Simulation summary

RhIrPt2 [F222] was studied in MACE-MPA-0 (machine-learned potential), where its compression modulus equals 291 GPa.
inverse spinel cobalt gallate [Imma] was studied in r2SCAN+U, where its rms atomic displacement of cobalt per Cartesian direction at 0 K equals 0.038 Å, its rms atomic displacement of gallium per Cartesian direction at 0 K equals 0.035 Å and its rms atomic displacement of oxygen per Cartesian direction at 0 K equals 0.051 Å.
CrMn2Zn [P4/mmm] was studied in r2SCAN+SOC, where its magnetocrystalline anisotropy constant equals 0.20 MJ/m³, its magnetocrystalline anisotropy (MCA) equals 0.024 meV per magnetic atom, its μ₀H_a equals 0.58 T, its magnetic hardness parameter equals 0.57, its theoretical limit of the magnetic energy product (BH)_max equals 153 kJ/m³ and its spin-only magnetisation equals 0.88 T.
Within DFT-r2SCAN, the Ca5Pd2Au (1 1 0) surface [I4/mcm] (terminated by Pd over 2 Ca) is found to have a vacuum work function of 3.03 eV.